Computed values

Task: estimate the DFT-r2SCAN result for Bi1 Ca2 O6 Rh1 (P21/c).
Answer: stiffness coefficient c46 -0.2 GPa

Q: What does DFT-r2SCAN give for Ge2 Nb3 (P4/mbm)?
A: The B0 is 187 GPa.